Calculated properties

According to r²SCAN+U shifted to the HSE06 gap, monoclinic Ba2MnCrO6 (C2/m) has a refractive index at long wavelengths of 2.14, an electronic permittivity of 4.59, a refractive index at 589 nm of 2.23, a birefringence at long wavelengths of 0.267, a birefringence at 589 nm of 0.325 and an onset of direct absorption at 1 per μm of 2.69 eV.

At the r²SCAN+rVV10 shifted to the HSE06 gap level, orthorhombic PbIn2Cl4 (Pbam) shows a refractive index at long wavelengths of 2.14, an electronic permittivity of 4.57, a refractive index at 589 nm of 2.26, a birefringence at long wavelengths of 0.051, a birefringence at 589 nm of 0.081 and a Abbe number of 11.

At the r²SCAN shifted to the HSE06 gap level, K2BaPu2O7 (I4/mmm) shows a refractive index at long wavelengths of 2.04, an electronic permittivity of 4.15, a refractive index at 589 nm of 2.13, a birefringence at long wavelengths of 0.096, a birefringence at 589 nm of 0.144 and an onset of direct absorption at 1 per μm of 2.70 eV.

At the r²SCAN+U shifted to the HSE06 gap level, triclinic Ca2NiTe4O10Cl2 (P-1) shows a refractive index at long wavelengths of 1.98, an electronic permittivity of 3.91, a refractive index at 589 nm of 2.03, a birefringence at long wavelengths of 0.153, a birefringence at 589 nm of 0.171 and a Abbe number of 27.

According to r²SCAN shifted to the HSE06 gap + SOC, cubic HgThF6 (Fm-3m) has a refractive index at long wavelengths of 1.43, an electronic permittivity of 2.05, a refractive index at 589 nm of 1.44, a Abbe number of 56, an onset of direct absorption at 1 per μm of 6.04 eV and a computed onset above band gap of 0.63 eV.

According to r²SCAN+rVV10 shifted to the HSE06 gap, CuIn5Se4S4 (P-42m) has a refractive index at long wavelengths of 2.61, an electronic permittivity of 6.82, a refractive index at 589 nm of 2.78, a birefringence at long wavelengths of 0.081, a birefringence at 589 nm of 0.101 and an onset of direct absorption at 1 per μm of 1.40 eV.

At the r²SCAN+U+rVV10 shifted to the HSE06 gap level, trigonal HfVI6 (P-31m) shows a refractive index at long wavelengths of 2.29, an electronic permittivity of 5.22, a refractive index at 589 nm of 2.50, a birefringence at long wavelengths of 0.200, a birefringence at 589 nm of 0.410 and an onset of direct absorption at 1 per μm of 2.55 eV.

At the r²SCAN shifted to the HSE06 gap level, triclinic CuTcO4Br (P-1) shows a refractive index at long wavelengths of 2.36, an electronic permittivity of 5.57, a refractive index at 589 nm of 3.68, a birefringence at long wavelengths of 0.624, a birefringence at 589 nm of 2.840 and an onset of direct absorption at 1 per μm of 2.02 eV.

According to r²SCAN shifted to the HSE06 gap, LiBaB9O15 (R3c) has a refractive index at long wavelengths of 1.54, an electronic permittivity of 2.38, a refractive index at 589 nm of 1.55, a birefringence at long wavelengths of 0.003, a birefringence at 589 nm of 0.003 and a Abbe number of 83.

According to r²SCAN shifted to the HSE06 gap, Ag5IF4 (C2/m) has a refractive index at long wavelengths of 2.26, an electronic permittivity of 5.12, a refractive index at 589 nm of 2.44, a birefringence at long wavelengths of 0.104, a birefringence at 589 nm of 0.318 and an onset of direct absorption at 1 per μm of 1.92 eV.

According to r²SCAN shifted to the HSE06 gap, K3ReH6 (Fm-3m) has a refractive index at long wavelengths of 1.77, an electronic permittivity of 3.14, a refractive index at 589 nm of 1.82, an onset of direct absorption at 1 per μm of 3.40 eV, a computed onset above band gap of 1.88 eV and an onset of direct absorption at 10 per μm of 4.45 eV.

At the r²SCAN+rVV10 shifted to the HSE06 gap level, triclinic C4H3Cl4O4Rb (P-1) shows a refractive index at long wavelengths of 1.64, an electronic permittivity of 2.70, a refractive index at 589 nm of 1.66, a birefringence at long wavelengths of 0.116, a birefringence at 589 nm of 0.124 and a Abbe number of 53.

At the r²SCAN+U+rVV10 shifted to the HSE06 gap level, trigonal YAgMnCl6 (P-31c) shows a refractive index at long wavelengths of 1.85, an electronic permittivity of 3.41, a refractive index at 589 nm of 1.88, a birefringence at long wavelengths of 0.020, a birefringence at 589 nm of 0.020 and a Abbe number of 34.

According to r²SCAN+rVV10 shifted to the HSE06 gap, monoclinic Ge2OF4 (Cc) has a refractive index at long wavelengths of 1.57, an electronic permittivity of 2.46, a refractive index at 589 nm of 1.59, a birefringence at long wavelengths of 0.036, a birefringence at 589 nm of 0.040 and a Abbe number of 34.

At the r²SCAN shifted to the HSE06 gap level, rhombohedral Ca3PuO6 (R-3) shows a refractive index at long wavelengths of 1.93, an electronic permittivity of 3.74, a refractive index at 589 nm of 1.98, a birefringence at long wavelengths of 0.037, a birefringence at 589 nm of 0.045 and a Abbe number of 23.

According to r²SCAN shifted to the HSE06 gap + SOC, orthorhombic Bi3SbS6 (Cmc2_1) has a refractive index at long wavelengths of 3.61, an electronic permittivity of 13.1, a refractive index at 589 nm of 4.47, a birefringence at long wavelengths of 0.332, a birefringence at 589 nm of 0.257 and an onset of direct absorption at 1 per μm of 1.34 eV.